We ran r²SCAN+U shifted to the HSE06 gap on NiGaO3 (P-1) and found that its theoretical absorption edge offset above Eg is 0.04 eV, its photon energy hν at the 10 per micron onset of direct absorption is 2.45 eV, its α at 589 nm (direct transitions only) is 0.00 per μm and its η_max of an ideal 0.5 μm thick solar cell (direct transitions only) is 18.2 %. We ran r2SCAN on In5Se5Br (Pmn21) and found that its bulk modulus is 32 GPa. We ran HSE06 on BePtO3 (R-3c) and found that its ΔEf is -1.33 eV atom⁻¹. When LaAcTh2As4 (P2/m) is calculated with r²SCAN+rVV10, the 4s-projected local density of states at the Fermi level per eV per arsenic atom is 0.002 and the 4p-projected local density of states at the Fermi level per eV per arsenic atom is 0.077. When Li2LaPuSe4 (P2/m) is calculated with r²SCAN+rVV10 shifted to the HSE06 gap, the photon energy hν at the 10 per micron onset of direct absorption is 2.38 eV, the α at 589 nm (direct transitions only) is 0.00 per μm and the η_max of an ideal 0.5 μm thick solar cell (direct transitions only) is 16.0 %. We ran r²SCAN+U on Ba2AgNi3F12 (C2/m) and found that its effective mass of electrons is 14.00 mₑ. When Sc3Pd2Al3Ga (P-6) is calculated with TM, the ΔEf is -0.76 eV atom⁻¹. When a neutral As-on-In antisite (site 1 of 3) in In6N5As (P31m) (36-atom cell) is calculated with HSE06, the theoretical energy separation between the highest filled and lowest empty states is 0.000 eV.